DFT results

[DFT (PBEsol)] Al2GaBN4 in I-42m, -1% equibiaxial strain in (001): long-wavelength refractive index (mean over directions) = 2.279, birefringence (extraordinary less ordinary index) = -0.049